We ran PBE on BaO2SSn in P4/mmm and found that its unit cell volume is 92.48 Å³ and its number of atoms in the cell is 5.
When barium platinate in P63mc is calculated with r2SCAN, the unit-cell volume (Z = 2) is 156.9 Å³.
We ran PBEsol on BaSr4Ca in Amm2 and found that its cell volume is 613.1 Å³ and its number of formula units Z is 2.
We ran SevenNet-0 (machine-learned potential) on ZrW2MoN4 (zirconium tungsten molybdenum nitride) in P2/m and found that its volume of the conventional unit cell (Z = 1) is 84.83 Å³.
When zinc-blende aluminum phosphide in F-43m is calculated with GFN1-xTB (tight binding), the cell volume V is 172.0 Å³ and the number of formula units Z is 4.
We ran rMS-RPBEl on SrGaTlS4 (strontium gallium thallium sulfide) in P4/nbm and found that its cell volume V is 368.1 Å³ and its number of formula units Z is 2.
We ran HSE06 on Al4B2O16TaV3 in P2/m and found that its cell volume V (Z = 1) is 240.0 Å³ and its volume per atom is 9.230 Å³.
We ran HSE06 on Ag2Ba5F5Li3Te5 in P-4m2 and found that its unit cell volume (Z = 2) is 998.4 Å³.
When La2MgTiO6 in P21/c is calculated with SCAN, the unit cell volume is 242.4 Å³, the number of formula units Z is 2 and the volume per atom is 12.12 Å³.
When Hg3BiI3 (mercury bismuth iodide) in Pm is calculated with PBEsol, the volume of the conventional unit cell is 272.3 Å³, the number of formula units Z is 1 and the volume per atom is 38.90 Å³.
We ran HSE06 on B2GaInSb4 in Amm2 and found that its unit-cell volume is 389.4 Å³, its number of formula units Z is 2 and its volume per atom is 24.34 Å³.
We ran PBEsol on CNNbZr in P3m1 and found that its conventional cell volume (Z = 1) is 46.03 Å³.
We ran MACE-MPA-0 (machine-learned potential) on SiSn in Imm2 and found that its unit cell volume is 231.3 Å³ and its number of formula units Z is 4.
We ran PBEsol on LuGaSn2 intermetallic in P4/nmm and found that its cell volume (Z = 2) is 177.8 Å³.
We ran PBEsol on Ge2ZrTiO6 in R3m and found that its unit cell volume (hexagonal axes) is 391.8 Å³, its number of formula units Z is 3 and its volume per atom is 13.06 Å³.
When Cr2NiB2 (chromium nickel boride) in Immm is calculated with PBEsol, the unit cell volume is 86.00 Å³, the number of formula units Z is 2 and the volume per atom is 8.601 Å³.
When BaPtIn in Pnma is calculated with r2SCAN+rVV10, the conventional cell volume is 313.3 Å³ and the number of atoms in the cell is 12.
We ran MACE-MPA-0 (machine-learned potential) on orthorhombic perovskite magnesium titanate and found that its cell volume (Z = 4) is 202.8 Å³ and its volume per atom is 10.14 Å³.
We ran SevenNet-0 (machine-learned potential) on ThCr2Si2-type As2BaPd2 and found that its volume of the unit cell (10 atoms) is 217.9 Å³ and its volume per atom is 21.79 Å³.
We ran r2SCAN on ScFe2Si2 (scandium iron silicide) in Pbcm and found that its unit cell volume is 263.2 Å³ and its number of formula units Z is 4.
When α-quartz SiO2 in P3121 is calculated with rigid-ion Morse (force field), the cell volume V (Z = 3) is 114.0 Å³.
We ran PBE on Al8C3N4 in R-3m and found that its unit cell volume (hexagonal axes, Z = 3) is 508.9 Å³.
We ran r2SCAN on F2Li4O in R-3m and found that its volume of the unit cell (hexagonal axes, 21 atoms) is 186.9 Å³.
We ran LDA on La2InO2 (lanthanum indium oxide) in I4/mmm (remark: doubtful: it relaxed to a cell whose proportions differ from the given one's by over 8%) and found that its unit cell volume is 222.3 Å³, its number of formula units Z is 2 and its volume per atom is 22.23 Å³.